- Ta3SiO6 in R-3: r2SCANh volume of the conventional unit cell (hexagonal axes, Z = 6) 729.0 Å³